DFT results

formula & space group & functional & inversion energy by HSE06 (negative if inverted) [eV] \\
\hline
ordered AgIn0.5Ga0.5Po2 & I-4, no. 82 & HSE06 with spin-orbit coupling & -0.86 \\